DFT results

HISS predicts that Ag₂CdZn₃Ga₂S₈ (P1, No. 1) has a band gap calculated with HISS of 3.20 eV and an offset of the lowest direct gap above the band gap calculated with HISS of 0.00 eV.
HISS predicts that Mg3ZnTe4 (P-43m) has a band gap calculated with HISS of 3.11 eV and an offset of the lowest direct gap above the band gap calculated with HISS of 0.00 eV.